First-principles data

According to r2SCAN, OsSc<sub>3</sub>C<sub>4</sub> (space group C2/m) has a real part of the dielectric function at 633 nm of 5.3 and an imaginary part of the dielectric function at 633 nm of 16.

At the r2SCAN level, InMgSr<sub>2</sub> (space group P4/mmm) shows a real part of the dielectric function at 633 nm of -6.1 and an imaginary part of the dielectric function at 633 nm of 16.

According to r2SCAN, Gd2Co2Al (space group Immm) has a real part of the dielectric function at 633 nm of -1.0 and an imaginary part of the dielectric function at 633 nm of 20.

According to r2SCAN, Ni<sub>2</sub>HfSi<sub>3</sub> (space group I4/mmm) has a real part of the dielectric function at 633 nm of 8.7 and an imaginary part of the dielectric function at 633 nm of 25.

At the r2SCAN level, Zn<sub>11</sub>AuBa (space group C2/m) shows a real part of the dielectric function at 633 nm of -19 and an imaginary part of the dielectric function at 633 nm of 28.

According to r2SCAN, YCo2SiB (space group I4mm) has a real part of the dielectric function at 633 nm of -0.04 and an imaginary part of the dielectric function at 633 nm of 17.

According to r2SCAN, Ga<sub>2</sub>IrRh (space group Fm-3m) has a real part of the dielectric function at 633 nm of 3.4 and an imaginary part of the dielectric function at 633 nm of 16.

According to r2SCAN, Ni2HfGe (space group Cmcm) has a real part of the dielectric function at 633 nm of 3.8 and an imaginary part of the dielectric function at 633 nm of 22.

According to r2SCAN, AlScSi (space group Cmcm) has a real part of the dielectric function at 633 nm of 4.1 and an imaginary part of the dielectric function at 633 nm of 25.

At the r2SCAN level, Ag<sub>6</sub>Mg<sub>5</sub>Y (space group P2/m) shows a real part of the dielectric function at 633 nm of -18 and an imaginary part of the dielectric function at 633 nm of 15.

At the r2SCAN level, AuPtHf<sub>6</sub> (space group Pm-3) shows a real part of the dielectric function at 633 nm of -7.1 and an imaginary part of the dielectric function at 633 nm of 37.

At the r2SCAN level, Zn<sub>4</sub>Cu<sub>2</sub>La (space group I4/mmm) shows a real part of the dielectric function at 633 nm of -4.8 and an imaginary part of the dielectric function at 633 nm of 23.

At the r2SCAN level, hexagonal SnMn<sub>3</sub> (space group P6<sub>3</sub>/mmc) shows a real part of the dielectric function at 633 nm of -1.6 and an imaginary part of the dielectric function at 633 nm of 19.

According to r2SCAN, Sr2Ni3 (space group Cmce) has a real part of the dielectric function at 633 nm of -0.23 and an imaginary part of the dielectric function at 633 nm of 19.

At the r2SCAN level, Nb6GaSb (space group Pm-3) shows a real part of the dielectric function at 633 nm of 1.2 and an imaginary part of the dielectric function at 633 nm of 26.

At the r2SCAN level, TiIr2Pd (space group P4/mmm) shows a real part of the dielectric function at 633 nm of 12 and an imaginary part of the dielectric function at 633 nm of 48.